formula	space group	theory	remark	result
monoclinic Ni2SiO5	P21/c	r²SCAN+U	-	largest site-resolved magnetic moment 1.51 μB; saturation magnetisation μ_0M_s 0.29 T; magnitude of the spin polarization at the Fermi level 100 %; magnetic energy difference ΔE = E_other − EFM (lowest-energy other order) 10 meV per magnetic atom
tetragonal V2RuRhAs2	P-4m2	r²SCAN	-	largest site-resolved magnetic moment 0.68 μB; saturation magnetisation μ_0M_s 0.12 T; magnitude of the spin polarization at the Fermi level 100 %; magnetic energy difference ΔE = E_other − EFM (lowest-energy other order) 20 meV per magnetic atom
monoclinic Y6FeNi	P21/m	r²SCAN	-	largest site-resolved magnetic moment 2.42 μB; saturation magnetisation μ_0M_s 0.00 T; magnitude of the spin polarization at the Fermi level 0.00 %; magnetic energy difference ΔE = E_other − EFM (lowest-energy other order) -28 meV per magnetic atom
monoclinic CaDy3CrMn3B16	Pm	r²SCAN	4f moments left out	largest site-resolved magnetic moment 2.07 μB